Computed values

According to DFT (r2SCAN), monoclinic NbAm₂ScO₆ (No. 14) has a unit-cell volume of 259.6 Å³ and a number of atoms in the cell of 20.
At the DFT (r2SCAN) level, NbNiAs2 (Pnma) shows a volume of the conventional unit cell (Z = 4) of 247.0 Å³.
At the DFT-PBEsol level, tetragonal Zn₂HgSeTe₂ (No. 119) shows a volume of the unit cell (12 atoms) of 336.6 Å³.
According to PET-MAD-S 1.6 (machine-learned potential), LaRhPtAl2 (P4/nmm) has a cell volume V of 191.8 Å³ and a number of atoms in the cell of 10.
At the DFT (r2SCAN) level, K2AgSbBr6 (Fm-3m) shows a unit cell volume of 1379 Å³, a number of atoms in the cell of 40 and a volume per atom of 34.47 Å³.
At the DFT-PBEsol level, cubic perovskite cesium metatantalate shows a unit-cell volume (Z = 1) of 68.78 Å³.
At the DFT (r2SCAN) level, hexagonal Ti₃Zr (No. 191) shows a unit cell volume (12 atoms) of 228.1 Å³.
At the r2SCAN+D3(BJ) level, ZrTi2Sn2S10 (C2/m) shows a cell volume of 651.8 Å³ and a number of formula units Z of 2.
According to DFT (r2SCAN), hexagonal BiPuLi (No. 194) has a cell volume V of 151.4 Å³, a number of formula units Z of 2 and a volume per atom of 25.24 Å³.
At the DFT (r2SCAN) level, orthorhombic FeGdSb₃ (No. 57) shows a cell volume (Z = 8) of 962.4 Å³.
According to DFT (r2SCAN), rock-salt zinc monoselenide has a conventional cell volume of 150.3 Å³, a number of formula units Z of 4 and a volume per atom of 18.79 Å³.
According to PET-OMAD-S (machine-learned potential), tetragonal InAg₆Si (No. 123) has a unit cell volume (Z = 1) of 135.3 Å³.
At the DFT (r2SCAN) level, rhombohedral Bi₂PtSe (No. 166) shows a cell volume V (hexagonal axes) of 304.3 Å³ and a number of atoms in the cell of 12.
According to DFT (LDA), tetragonal NiMoTi₂ (No. 123) has a cell volume V (4 atoms) of 55.34 Å³.
According to DFT-PBEsol, tetragonal Rh₂LaSi₂ (No. 139) has a unit cell volume of 171.4 Å³ and a number of atoms in the cell of 10.
According to HISS, cubic AlMo₆Ge (No. 200) has a cell volume V (Z = 1) of 117.7 Å³.
At the PET-OMAD-S (machine-learned potential) level, CaAs2O6 (P-31m) shows a volume of the conventional unit cell of 105.7 Å³ and a number of formula units Z of 1.
According to DFT-PBE, orthorhombic MgBaB₈ (No. 31) has a unit cell volume (20 atoms) of 216.3 Å³ and a volume per atom of 10.81 Å³.
According to DFT (r2SCAN), monoclinic Ga₈Zn₂Cu (No. 12) has a unit cell volume of 386.3 Å³, a number of atoms in the cell of 22 and a volume per atom of 17.56 Å³.
At the DFT (r2SCAN) level, tetragonal Bi₃AgRb (No. 107) shows a cell volume (Z = 2) of 342.8 Å³.
At the DFT (r2SCAN) level, Ru2IrO5 (C2/c) shows a unit cell volume (32 atoms) of 344.0 Å³.
At the EAM (force field) level, Mo4Co3Ni3 (P3m1) shows a unit cell volume of 136.2 Å³ and a number of formula units Z of 1.
According to r2SCAN+rVV10, rhombohedral NdCsTe₂ (No. 166) has a volume of the conventional unit cell (hexagonal axes, Z = 3) of 495.7 Å³ and a volume per atom of 41.31 Å³.
At the r2SCAN+rVV10 level, tetragonal In₇Cs₂Sb (No. 115) shows a conventional cell volume of 322.8 Å³ and a number of formula units Z of 1.